Computed values

Ni₇Cd in Fm3̄m
functional: PBEsol+DMFT
electronic heat capacity coefficient γ: 122.56 mJ/(mol K²)